Computed values

Within r2SCAN with HSE06 band edges, a Si self-interstitial (Si_i) in CaSiSr in Pnma (under the most favorable growth conditions for the defect) is found to have a defect formation energy ΔHD,q (q = -2, EF = EV) of 3.66 eV.
La2O9SiTi2 in C2/m was studied in r2SCAN with spin–orbit coupling, where its valence-band spin splitting equals 0.00 meV, its valence-band spin-splitting coefficient α equals 0.00 eV Å, its spin splitting of the conduction band equals 0.00 meV and its conduction band spin splitting parameter αc equals 0.00 eV Å.
Within DFT-LDA, Al4Co5Cu in P4/mmm (under an applied pressure of 10 GPa) is found to have a magnetic moment of 0.00 Bohr magnetons per atom.
The Sn–Zn complex (Sn_In–Zn_Ga) in IGZO (InGaZnO4) in P2/m (compositionally ordered alloy) was studied in HSE, where its total magnetic moment in charge state +1 equals 1 μ_B and its total magnetic moment in charge state 0 equals 0 μ_B.
Within r2SCAN+U, F5MoORb2 in I4mm is found to have a TCW of -0.51 K.
Within PET-MAD-S 1.6 (machine-learned potential), Br2Cl2H2LiRb in C2 (C2 configuration, 22% heteroatomic pairs) is found to have a formation energy per atom of -1.25 eV per atom.
Hg2MnCl6 in C2/m was studied in r2SCAN+U+rVV10, where its hole effective mass along b equals 0.87 m₀.
Cd5Li6Sb4Sn (211) in I-4 was studied in r2SCAN+rVV10, where its surface energy equals 0.46 J/m².
CaCu2Mg4 in P42/mnm was studied in r²SCAN, where its ρλ product along the least favorable axis equals 16.2 ×10⁻¹⁶ Ω m².
Within r²SCAN, Ir2Pt in P-3m1 is found to have a G-modulus of 164 GPa, a Young's modulus (Y) of 423 GPa, a Poisson's ratio ν of 0.29, a density of 22 g/cm3, a bulk modulus of 336 GPa and a universal elastic anisotropy (AU) of 0.20.
Within r2SCAN+rVV10, CaLa2Te3 in P-3m1 is found to have a lightness (L*) of 46, an a* of 6, a CIELAB b* of -2 and a C* of 7.
Within r²SCAN, Pt6ScU in P4/mmm is found to have a formation energy per atom of -1.00 eV per atom.